Compound, Symmetry, System, Method, First-shell Fe bond distance (max.) [Å], Strain averaged over the two transverse directions [%]
FeB₄, Pnnm, +2% strain applied along the [010] axis, DFT (r2SCAN), 2.223, -0.509